DFT (PBEsol) run on rhombohedral CoNiSi4 in R-3m finished: unit cell volume (hexagonal axes, Z = 3) = 227.6 Å³
DFT (PBEsol) run on hexagonal CoMoN2 in P63mc finished: unit cell volume (Z = 2) = 77.10 Å³
DFT (PBE) run on rhombohedral InGaMgO4 in R3m finished: cell volume (hexagonal axes) = 257.6 Å³, number of atoms in the cell = 21
AM05 run on PtPd2NiGe4 in Pm finished: unit-cell volume (Z = 1) = 122.8 Å³